According to r2SCAN+rVV10, C14H17NO3 (space group P-1) has an E_hull of 138 meV per atom, an energy of cohesion of 4.85 eV/atom and a density ρ of 1.37 g/cm3.

According to Stillinger-Weber (force field), Cd6S5Te (space group R3) (+0.5% uniaxial strain along [1-100]) has a volume per atom of 26 Å3/atom.

At the r²SCAN level, Co3Ni4 (space group Cmcm) shows a formation enthalpy of 0.0 eV/atom.

According to r2SCAN with HSE06 band edges, H in an interstitial position in Ir2S3 (iridium sesquisulfide) (space group Pbcn) (growth conditions giving the lowest defect formation energy) (remark: further charges may be stable) has a formation energy (EF = Eg/2) of 2.25 eV.

According to SevenNet-l3i5 (machine-learned potential), CaAl2Sb (space group P4/mmm) has a B0 of 42 GPa.

At the r2SCAN+D3(BJ) level, wolframite-type scandium tantalate (under uniaxial strain of -1% in the [100] direction) shows a lowest zone-center optical phonon frequency (negative if imaginary) of 117.1 1/cm, a one-third of the trace of the high-frequency dielectric tensor of 4.664 and a mean long-wavelength refractive index of 2.160.

At the r2SCAN+rVV10 level, P63/mmc Ta3AlC2(0001) on Im-3m Cr(111) shows a work of separation W_sep of 4.25 J/m2, a minimum atom–atom distance between film and substrate of 2.45 Å and a work function of Ta3AlC2 minus that of Cr of 0.47 eV.

According to r²SCAN, Ba on Hf's site next to Sc on Hf's site in monoclinic HfO2 (space group P21/c) (remark: the host may rearrange around Ba_Hf–Sc_Hf(-1)) has a metastable double acceptor level (-1/-2) above Ev of 1.19 eV.

At the r²SCAN level, Cu1 Ir1 Mg3 Rh1 Y3 (space group P-6) shows a volume per atom of 21 Å3/atom.

According to r2SCAN+rVV10 shifted to the HSE06 gap, Be1 Br4 In1 Rb1 (space group P21/m) has a lowest photon energy with direct absorption coefficient α_dir ≥ 1 μm⁻¹ of 4.61 eV, a computed absorption onset energy minus bandgap of 0.33 eV, a lowest photon energy with direct absorption coefficient α_dir ≥ 10 μm⁻¹ of 4.67 eV, a direct optical absorption coefficient α at λ = 589 nm of 0.00 per μm and an ideal solar cell efficiency η (thickness L = 0.5 μm, direct absorption) of 0.0 %.

At the r²SCAN level, Y2Si (space group Cmcm) shows an Y 4d projected DOS at the Fermi level (states/eV per Y atom) of 0.34 and a Si 3p projected DOS at the Fermi level (states/eV per Si atom) of 0.052.

According to r²SCAN, F6 Ga1 Rh1 (space group R-3) (absolute temperature 600 K) has a lattice contribution to the thermal conductivity along a within one grain of size 100 nm of 5.4 W/m-K, a b-axis κph within one 100 nm crystallite of 5.4 W/m-K and an intragrain lattice thermal conductivity along c for a grain size of 100 nm of 7.7 W/m-K.